Simulation summary

- FeCoGe4 (Cmmm): r2SCAN+DMFT at 600 K with a fixed double counting, paramagnetic, with an assumed rate for phonons (remark: with mostly assumed scattering) resistivity at 600 K by DMFT 199 μΩ cm, paramagnet's Seebeck coefficient at 600 K by DMFT -65 μV/K